First-principles data

At the PBEsol+DMFT level, LaY2Co4Ga2 (C2/m) shows a maximum long-time d-shell magnetic moment in the paramagnetic phase of 0.439 Bohr magnetons, a largest instantaneous d-shell moment m_inst of 1.504 Bohr magnetons and a ratio of the quasiparticle effective mass to the band mass of 1.551.
According to PBEsol+DMFT, the (110) surface of Pd3CuZn (Cmcm) (7.9 Å thick film) has a maximum long-time d-shell magnetic moment in the paramagnetic phase of 0.011 Bohr magnetons and a largest instantaneous d-shell moment m_inst of 0.518 Bohr magnetons.
At the PBEsol+DMFT level, Fe5CoNi (R3m) (+4.5% biaxial strain in the (10-10) plane) (remark: doubtful: the cells may differ in a second way, such as a distortion that only some of them made, so their differences needn't come from the stated change) shows a maximum long-time d-shell magnetic moment in the paramagnetic phase of 1.549 Bohr magnetons.
According to PBEsol+DMFT, Ir5Ni7 (P3m1) has a maximum long-time d-shell magnetic moment in the paramagnetic phase of 0.355 Bohr magnetons, a largest instantaneous d-shell moment m_inst of 1.053 Bohr magnetons and a ratio of the quasiparticle effective mass to the band mass of 1.636.
According to PBEsol+DMFT, BaIrRhO6 (P-31m) has a maximum long-time d-shell magnetic moment in the paramagnetic phase of 0.222 Bohr magnetons, a largest instantaneous d-shell moment m_inst of 1.395 Bohr magnetons and a ratio of the quasiparticle effective mass to the band mass of 1.069.
At the PBEsol+DMFT level, C54 titanium disilicide (Fddd) (+2.25% [100]/[001] shear strain) shows a maximum long-time d-shell magnetic moment in the paramagnetic phase of 0.091 Bohr magnetons, a largest instantaneous d-shell moment m_inst of 1.638 Bohr magnetons and a ratio of the quasiparticle effective mass to the band mass of 1.095.
According to PBEsol+DMFT, full-Heusler MnFe2Si has a maximum long-time d-shell magnetic moment in the paramagnetic phase of 2.666 Bohr magnetons and a largest instantaneous d-shell moment m_inst of 3.012 Bohr magnetons.
At the PBEsol+DMFT level, PbCuPt2O6 (Cmmm) (using the PbPdPt2O6 cell parameters) shows a maximum long-time d-shell magnetic moment in the paramagnetic phase of 0.848 Bohr magnetons and a largest instantaneous d-shell moment m_inst of 0.958 Bohr magnetons.
At the PBEsol+DMFT level, RuIn2 (Fddd) shows a maximum long-time d-shell magnetic moment in the paramagnetic phase of 0.050 Bohr magnetons, a largest instantaneous d-shell moment m_inst of 1.482 Bohr magnetons and a ratio of the quasiparticle effective mass to the band mass of 1.189.
According to PBEsol+DMFT, ZrTi5O3 (P31m) has a maximum long-time d-shell magnetic moment in the paramagnetic phase of 0.077 Bohr magnetons, a largest instantaneous d-shell moment m_inst of 1.575 Bohr magnetons and a ratio of the quasiparticle effective mass to the band mass of 1.202.
According to PBEsol+DMFT, HfCoSi (Pnma) has a maximum long-time d-shell magnetic moment in the paramagnetic phase of 0.160 Bohr magnetons, a largest instantaneous d-shell moment m_inst of 1.403 Bohr magnetons and a ratio of the quasiparticle effective mass to the band mass of 1.209.
According to PBEsol+DMFT, Cd replacing Al (Cd(Al)) in Mn2CoAl (F-43m) (1 of 8 replaced) has a maximum long-time d-shell magnetic moment in the paramagnetic phase of 3.265 Bohr magnetons and a largest instantaneous d-shell moment m_inst of 3.492 Bohr magnetons.
According to PBEsol+DMFT, TiCuZn (P4mm) (on the lattice of TiRhZn) has a maximum long-time d-shell magnetic moment in the paramagnetic phase of 0.503 Bohr magnetons, a largest instantaneous d-shell moment m_inst of 1.772 Bohr magnetons and a ratio of the quasiparticle effective mass to the band mass of 1.447.
At the PBEsol+DMFT level, Cs2NaVI6 (P-3m1) (+1.5% [1-100]/[0001] shear strain) shows a maximum long-time d-shell magnetic moment in the paramagnetic phase of 2.178 Bohr magnetons and a largest instantaneous d-shell moment m_inst of 2.431 Bohr magnetons.
At the PBEsol+DMFT level, VP4 (C2/c) (-2.4% biaxial strain in the (100) plane) shows a maximum long-time d-shell magnetic moment in the paramagnetic phase of 0.468 Bohr magnetons, a largest instantaneous d-shell moment m_inst of 1.917 Bohr magnetons and a ratio of the quasiparticle effective mass to the band mass of 1.462.
At the PBEsol+DMFT level, NbSnSeTe3 (P3m1) shows a maximum long-time d-shell magnetic moment in the paramagnetic phase of 0.316 Bohr magnetons, a largest instantaneous d-shell moment m_inst of 1.740 Bohr magnetons and a ratio of the quasiparticle effective mass to the band mass of 1.123.
At the PBEsol+DMFT level, TiCu2 (Cmcm) shows a maximum long-time d-shell magnetic moment in the paramagnetic phase of 0.314 Bohr magnetons, a largest instantaneous d-shell moment m_inst of 1.691 Bohr magnetons and a ratio of the quasiparticle effective mass to the band mass of 1.363.
At the PBEsol+DMFT level, Ca2Ni4AgSb3 (P-4m2) shows a maximum long-time d-shell magnetic moment in the paramagnetic phase of 0.110 Bohr magnetons, a largest instantaneous d-shell moment m_inst of 0.957 Bohr magnetons and a ratio of the quasiparticle effective mass to the band mass of 1.335.
At the PBEsol+DMFT level, Cu2CrSiSe4 (Pmn21) (+3.6% biaxial strain in the (100) plane) shows a maximum long-time d-shell magnetic moment in the paramagnetic phase of 4.514 Bohr magnetons and a largest instantaneous d-shell moment m_inst of 4.574 Bohr magnetons.
At the PBEsol+DMFT level, HfNbCGe (P-3m1) shows a maximum long-time d-shell magnetic moment in the paramagnetic phase of 0.074 Bohr magnetons, a largest instantaneous d-shell moment m_inst of 1.692 Bohr magnetons and a ratio of the quasiparticle effective mass to the band mass of 1.036.
According to PBEsol+DMFT, W3Cr (Cmmm) has a maximum long-time d-shell magnetic moment in the paramagnetic phase of 0.241 Bohr magnetons, a largest instantaneous d-shell moment m_inst of 1.963 Bohr magnetons and a ratio of the quasiparticle effective mass to the band mass of 1.141.
At the PBEsol+DMFT level, Pd2AuSn (Fm-3m) shows a maximum long-time d-shell magnetic moment in the paramagnetic phase of 0.002 Bohr magnetons, a largest instantaneous d-shell moment m_inst of 0.671 Bohr magnetons and a ratio of the quasiparticle effective mass to the band mass of 1.017.
According to PBEsol+DMFT, K2BaMnV2O8 (P-3m1) has a maximum long-time d-shell magnetic moment in the paramagnetic phase of 4.768 Bohr magnetons and a largest instantaneous d-shell moment m_inst of 4.793 Bohr magnetons.
At the PBEsol+DMFT level, a neutral Cu monovacancy (V(Cu)) in CuSO3 (C2/m) (30-atom host supercell) shows a maximum long-time d-shell magnetic moment in the paramagnetic phase of 0.709 Bohr magnetons and a largest instantaneous d-shell moment m_inst of 0.927 Bohr magnetons.